Simulation summary

## CaMoF6 in P4_2/mcm, no. 132
r2SCAN+U results
computed band gap: 1.93 eV

## ordered Ge0.5Sn0.5Cl2 in C2/m, no. 12
DFT-HSE06 results
computed band gap: 3.25 eV

## VO2(ClO2) in P1, no. 1, spin-restricted
r2SCAN+rVV10 results
computed band gap: 1.42 eV

## cadmium telluride, (110) in-plane biaxial strain of -1%
DFT-PBEsol results
computed band gap: 0.61 eV
measured: unstrained CdTe (F-43m): band gap = 1.45 eV (298 K)